| Compound | Symmetry | Functional | Remark | Total magnetization [μB per formula unit] |
|---|---|---|---|---|
| TiNbS4 | I41/a | DFT (PBEsol) | doubtful; another spin order may be lower | 0.92 |
| Bi4Te3S3 | R3m, rhombohedral | rev-vdW-DF2 | - | 0.00 |
| beryllium silicon nitride (BeSiN2) | Pm, monoclinic | r2SCANh | - | 0.00 |
| HgTlSbTe3 | R-3m, rhombohedral | r2SCAN+rVV10 | - | 0.00 |
| FeO(SO4) | P4/n | DFT (r2SCAN) | the magnetic order is undecided | 4.00 |
| LiF3 | I-4m2, tetragonal | DFT (PBE) | - | 0.00 |
| FeSi3 | Pbam | DFT (r2SCAN) | - | 0.00 |
| K2SnB2O6 | R-3m, rhombohedral | DFT (r2SCAN) | - | 0.00 |
| Ta3Co7RuAl | P3m1 | hybrid DFT (HSE06) | another spin order may be lower | 14.43 |
| Cu2GeTe2Se | Imm2, orthorhombic | r2SCAN+rVV10 | - | 0.00 |
| BaFe2Se3 | Pnma | DFT (r2SCAN) | not the ground state | 6.89 |
| Co4VTi5 | P4/mmm, tetragonal | DFT (r2SCAN) | - | 1.35 |